Computed values

formula; space group; case; functional; result
LaIr3; R-3m; (0001) facet, terminated by half a plane of Ir, with La beneath; DFT (r2SCAN); surface energy per unit area 1.71 J/m^2
RbNpTiO5; C2/c; -; r2SCAN+U; "nearest-neighbour bond length d(Ti–O) 1.80 Å; nearest-neighbour bond length d(Np–O) 2.08 Å; nearest-neighbour bond length d(Rb–O) 2.75 Å"